Compound  Symmetry  Theory  States at the Fermi level [per eV per atom]
Ga4Ag6Ca  P-6m2, no. 187  DFT-r2SCAN  0.36
AgCu3  P4/nmm, no. 129  DFT-r2SCAN  0.28
InSrAs  Pnma, no. 62  r2SCAN+rVV10  0.14
Sn3Te2Se  Immm  r2SCAN+rVV10  0.009